MoSb2O6 (space group P-1); r²SCAN+rVV10; ΔEf -1.77 eV per atom
AuScS2 (space group R-3m); r²SCANh; ΔEf -1.44 eV per atom
Nb3Si1.5B0.5 (space group P4/mbm), random alloy; r²SCAN; ΔEf -0.67 eV per atom
LaCo2Si (space group R-3m); GGA-PBEsol; ΔEf -0.50 eV per atom
Ac5Pu2S12 (space group C2/m); r²SCAN+rVV10; ΔEf -2.18 eV per atom
TiSn3S3Se5 (space group Pm); rVV10; ΔEf -0.55 eV per atom
LuScH2Br4 (space group P-6m2), m/n superlattice, m = 1, n = 1; LDA (remark: doubtful: it includes the strain energy of another functional's geometry); ΔEf -1.72 eV per atom
Sn2VReS8 (space group Imm2); LDA (remark: doubtful: it includes the strain energy of another functional's geometry); ΔEf -0.45 eV per atom
ZrTi2Sb (space group Cmcm); r²SCAN; ΔEf -0.58 eV per atom
Pr4NS3Cl3 (space group P63mc); r²SCAN; ΔEf -2.41 eV per atom
CdGa2Se3S (space group P1); r²SCAN+rVV10; ΔEf -0.76 eV per atom
MgHfCuZn (space group F-43m); r²SCAN; ΔEf -0.16 eV per atom
ordered Cd0.2Zn0.8S0.4Te0.6 (space group R3m); SevenNet-l3i5 (machine-learned potential); ΔEf -0.55 eV per atom
Ca2VO3 (space group P-3m1); HSE (remark: not the ground state); ΔEf -2.80 eV per atom
Co2NiPd (space group P4/nmm); GGA-PBEsol; ΔEf 0.05 eV per atom
CsAmMo2O8 (space group Pccm); r²SCAN; ΔEf -2.50 eV per atom
ScMg2Ti4C2 (space group R-3m); r²SCAN; ΔEf -0.48 eV per atom
MgCdSe2 (space group P4/mmm); BEEF-vdW; ΔEf -0.84 eV per atom
KInSi2O6 (space group C2/c); r²SCAN; ΔEf -2.63 eV per atom
Tl2Cu3NpF12 (space group R-3m); r²SCAN+U+rVV10; ΔEf -2.42 eV per atom
ordered Mg0.5Cd0.5SiAs2 (space group I-4); r²SCAN; ΔEf -0.31 eV per atom
ordered Mg0.5Cd0.25Zn0.25Te0.75Se0.25 (space group Pmm2); HSE; ΔEf -0.87 eV per atom
Ba2Te3 (space group I41/amd); r²SCAN+rVV10; ΔEf -1.63 eV per atom
TaFe4Ir (space group F-43m); r²SCAN; ΔEf -0.15 eV per atom